Computed values

BaCu2O8V2 in I-42d, no. 122 was studied in DFT-r2SCAN, where its isochoric heat capacity (50 K) equals 47 J/(mol K), its isochoric heat capacity (100 K) equals 116 J/(mol K), its isochoric heat capacity (200 K) equals 200 J/(mol K), its isochoric heat capacity (298 K) equals 246 J/(mol K), its isochoric heat capacity (600 K) equals 298 J/(mol K) and its isochoric heat capacity (1000 K) equals 313 J/(mol K).

Within r²SCAN+U, Ba2La2NiTe2O12 in R-3 is found to have an isochoric heat capacity (50 K) of 78 J/(mol K), an isochoric heat capacity (100 K) of 179 J/(mol K), an isochoric heat capacity (200 K) of 308 J/(mol K), an isochoric heat capacity (298 K) of 376 J/(mol K), an isochoric heat capacity (600 K) of 443 J/(mol K) and an isochoric heat capacity (1000 K) of 462 J/(mol K).

2H-CsF3Ni was studied in r²SCAN+U, where its isochoric heat capacity (50 K) equals 34.0 J/(mol K), its isochoric heat capacity (100 K) equals 63.5 J/(mol K), its isochoric heat capacity (200 K) equals 97.5 J/(mol K), its isochoric heat capacity (298 K) equals 110.5 J/(mol K), its isochoric heat capacity (600 K) equals 121.0 J/(mol K) and its isochoric heat capacity (1000 K) equals 123.5 J/(mol K).

Al4BaCaO8 in Imm2, no. 44 was studied in DFT-r2SCAN, where its isochoric heat capacity (50 K) equals 36 J/(mol K), its isochoric heat capacity (100 K) equals 97 J/(mol K), its isochoric heat capacity (200 K) equals 186 J/(mol K), its isochoric heat capacity (298 K) equals 242 J/(mol K), its isochoric heat capacity (600 K) equals 312 J/(mol K) and its isochoric heat capacity (1000 K) equals 335 J/(mol K).